Simulation summary

Sn₂PuInCl₈ [P-1]
functional: r²SCAN+rVV10 shifted to the HSE06 gap
static refractive index n(0): 1.93
high-frequency dielectric constant ε∞: 3.73
refractive index at 589 nm: 1.98
long-wavelength Δn: 0.070
birefringence Δn at 589 nm: 0.075
Abbe coefficient: 24